According to PBE+D3(BJ), Zn on the Ga site (site 2 of 2) in Ga2In2SSe3 (P3m1, No. 156) (on 1 of 8 sublattice sites) (remark: doubtful: the moment doesn't fit the electron count, so bands are partly filled on this k-mesh) has a M_tot per cell of 0.555 μB and a largest atomic spin magnetic moment of 0.031 μB.
At the PBE level, Sn on the Ga site in gallium aluminum oxide GaAl3O6 (R3, No. 146) (on 1 of 4 sublattice sites) shows a M_tot per cell of 1 μB and a largest atomic spin magnetic moment of 0.735 μB.
According to PBE, a neutral Si vacancy defect in Ge2Si (C2/m, No. 12) (in-plane biaxial strain of +0.5%, (001) orientation (pseudocubic {311}), 36-atom simulation cell) (remark: doubtful) has a M_tot per cell of 0.237 μB and a largest atomic spin magnetic moment of 0.074 μB.
According to AM05, a neutral Ge vacancy (site 1 of 3) in SnGe3O8 (P2) (24-atom cell) has a M_tot per cell of 4 μB and a largest atomic spin magnetic moment of 0.539 μB.